Simulation summary

According to GGA-PBEsol, AgCu8 in I4/mmm, No. 139 has a unit cell volume of 215.2 Å³, a number of formula units Z of 2 and a volume per atom of 11.95 Å³. At the MACE-MPA-0 (machine-learned potential) level, Na2PdNiH6 in P-3m1, No. 164 shows a cell volume (Z = 1) of 106.8 Å³. At the GGA-PBEsol level, SrCo2GeSi in I4mm, No. 107 shows a cell volume V of 163.9 Å³ and a number of formula units Z of 2. According to r²SCAN+rVV10, Th4Si3S in I4/mmm, No. 139 has a cell volume (Z = 2) of 424.2 Å³. According to HSE06 hybrid DFT, MoCu6Zn in P4/mmm has a unit cell volume of 101.9 Å³ and a number of formula units Z of 1. At the DFT-LDA level, Cu3Sc2AlO6 in C2/m shows a unit cell volume (24 atoms) of 271.0 Å³ and a volume per atom of 11.29 Å³. According to HSEsol, BaPbCu4O6 in C2/m, No. 12 has a unit cell volume of 332.7 Å³ and a number of atoms in the cell of 24. According to r2SCAN meta-GGA, SrFe2Sb2 in I4/mmm, No. 139 has a unit cell volume (10 atoms) of 243.3 Å³. At the PET-MAD-S 1.6+D3(BJ) (machine-learned potential) level, Sc2GaF9 in P-3m1, No. 164 shows a cell volume V (Z = 1) of 183.1 Å³ and a volume per atom of 15.26 Å³. According to r2SCAN meta-GGA, Lu2NiAs2 in P63/mmc, No. 194 has a volume of the unit cell of 193.6 Å³ and a number of atoms in the cell of 10. According to DFT-LDA, ZnCd4S2Se3 in R3m has a cell volume (hexagonal axes) of 745.5 Å³, a number of formula units Z of 3 and a volume per atom of 24.85 Å³. According to GGA-PBEsol, Ta3NbO10 in Cm has a unit cell volume (28 atoms) of 385.4 Å³ and a volume per atom of 13.77 Å³. At the r²SCAN+rVV10 level, Ruddlesden-Popper Ba2ZrO4 shows a volume of the conventional unit cell of 234.8 Å³, a number of formula units Z of 2 and a volume per atom of 16.77 Å³. According to PET-OMAD-S (machine-learned potential), BaZn2Bi2 in P-3m1, No. 164 has a unit-cell volume of 151.6 Å³ and a number of atoms in the cell of 5. According to GGA-PBEsol, Zn2SnO4 in Imma, No. 74 has a unit cell volume of 652.1 Å³ and a number of atoms in the cell of 56. At the PBE+D3(BJ) level, Ga2TeSe in R3m, No. 160 shows a conventional cell volume (hexagonal axes) of 326.0 Å³ and a number of atoms in the cell of 12.